DFT results

Q: What does mBEEF give for SrNi$_2$P$_2$ [I4/mmm]?
A: The conventional cell volume (10 atoms) is 169.3 Å³.

Q: What does HSE06 give for RuAl2 [Fddd]?
A: The conventional cell volume (24 atoms) is 326.9 Å³.

Task: estimate the HSE06 result for MnCuP [P4$_2$22].
Answer: conventional cell volume 186.2 Å³, number of atoms in the cell 12 and volume per atom 15.52 Å³

Q: What does HSE06 give for millerite (NiS)?
A: The conventional cell volume (hexagonal axes) is 266.9 Å³ and the number of formula units Z is 9.

Q: What does HSE06 give for Ti$_3$Ta$_3$C$_4$ [P3m1]?
A: The conventional cell volume (Z = 1) is 127.2 Å³ and the volume per atom is 12.72 Å³.

Task: estimate the MS0 result for LaCaAuAg [F-43m].
Answer: conventional cell volume 406.4 Å³, number of formula units Z 4 and volume per atom 25.40 Å³

Task: estimate the PET-MAD-S 1.6 (machine-learned potential) result for orthorhombic MgSiN2 [Pna21].
Answer: conventional cell volume 169.8 Å³, number of atoms in the cell 16 and volume per atom 10.61 Å³

Task: estimate the r2SCAN result for Y4CAsSe2 [P2/m].
Answer: conventional cell volume (Z = 1) 179.0 Å³ and volume per atom 22.37 Å³